cubic SiH4 (I-43m) by MACE-MPA-0+D3(BJ) (machine-learned potential) → volume of the conventional unit cell 122.8 Å³, number of formula units Z 2
Cu2InBS4 (I-4) by DFT-PBEsol → unit cell volume 272.8 Å³, number of formula units Z 2, volume per atom 17.05 Å³
monoclinic MoBa3O6 (C2/m) by DFT-PBEsol → volume of the conventional unit cell (20 atoms) 329.2 Å³, volume per atom 16.46 Å³
monoclinic As4O2S2TeSe (Cm) by HSE06+D3(BJ) → unit cell volume 391.7 Å³, number of atoms in the cell 20
trigonal Sn6AgCuAu4 (P3m1) by PET-MAD-S 1.6 (machine-learned potential) → cell volume V 267.2 Å³, number of formula units Z 1, volume per atom 22.27 Å³
cubic Pb2Cs2Se3 (I213) by r2SCAN+rVV10 → unit-cell volume (28 atoms) 1272 Å³
rhombohedral Co9ZrHf2 (R-3m) by PET-OMat-S (machine-learned potential) → cell volume (hexagonal axes) 467.6 Å³, number of atoms in the cell 36
Pd2PtAu (R3m) by DFT-r2SCAN → unit cell volume (hexagonal axes, 12 atoms) 188.0 Å³, volume per atom 15.67 Å³
cubic Hg4BiLiS3 (P-43m) by r2SCAN+rVV10 → volume of the unit cell 242.0 Å³, number of atoms in the cell 9
rhombohedral ThTb3C2 (R-3m) by vdW-DF-cx → unit-cell volume (hexagonal axes) 816.5 Å³, number of formula units Z 6
AgAu4AlSn2 (Pmm2) by SG4 → cell volume V (8 atoms) 148.3 Å³
tetragonal PtZr4Ge (I422) by DFT-r2SCAN → volume of the conventional unit cell (12 atoms) 242.3 Å³
Si-III by DFT (LDA) → unit cell volume 284.5 Å³, number of atoms in the cell 16, volume per atom 17.78 Å³
tetragonal Fe3VB4 (P-4m2) by DFT-r2SCAN → volume of the conventional unit cell 133.4 Å³, number of atoms in the cell 16
Ti2RuNi2Si5 (P4/mmm) by SevenNet-l3i5 (machine-learned potential) (remark: doubtful: it relaxed to a cell whose proportions differ from the given one's by over 8%) → unit cell volume (Z = 1) 129.5 Å³, volume per atom 12.95 Å³
ThCr2Si2-type SrCo2Si2 (I4/mmm) by DFT-PBEsol → cell volume 159.1 Å³, number of atoms in the cell 10
NaCuClI (P4/mmm) by DFT-PBE → unit cell volume (Z = 1) 100.2 Å³
CaAuMgZnGa (C2) by DFT-HSE06 → cell volume V (10 atoms) 210.6 Å³, volume per atom 21.06 Å³
TcAlB (Cmcm) by DFT-r2SCAN → unit cell volume 132.7 Å³, number of formula units Z 4
CsKPdGe2 (P-6m2) by DFT (LDA) → volume of the unit cell 193.0 Å³, number of atoms in the cell 5
tetragonal Bi2EuO4Br (P4/mmm) by MACE-MPA-0 (machine-learned potential) → unit-cell volume (Z = 1) 147.4 Å³
CoRhO4 (P2/m) by r2SCAN+D3(BJ) → unit cell volume (Z = 1) 63.84 Å³
rhombohedral Hf2Te3 (R-3) by r2SCAN+rVV10 → cell volume V (hexagonal axes, 30 atoms) 827.1 Å³
Zr3Ti3Ge2Sb (P-62m) by HISS → unit cell volume (Z = 1) 167.5 Å³
cubic TiMg6O8 (Fm-3m) by DFT-PBEsol → volume of the unit cell (60 atoms) 600.4 Å³
tetragonal MnPt2Co3 (P4/mmm) by PET-OMat-S (machine-learned potential) → unit cell volume (6 atoms) 76.71 Å³
AgMgF3 (R-3c) by r2SCAN+rVV10 → unit-cell volume (hexagonal axes, 30 atoms) 350.7 Å³
orthorhombic Dy2Eu3Si3 (Cmm2) by DFT-r2SCAN → cell volume V 1686 Å³, number of atoms in the cell 64, volume per atom 26.35 Å³
monoclinic Ag3SF2 (C2/m) by DFT-HSE06 → volume of the unit cell 196.2 Å³, number of formula units Z 2, volume per atom 16.35 Å³
orthorhombic Mn2SrO4 (Ama2) by r2SCAN+U → unit cell volume (28 atoms) 331.2 Å³
monoclinic Ni3Pt4Pd2Fe3 (P2/m) by EAM (force field) → conventional cell volume (12 atoms) 153.8 Å³
monoclinic RhAl2Se5 (P21/m) by r2SCAN+rVV10 → unit cell volume 1926 Å³, number of atoms in the cell 80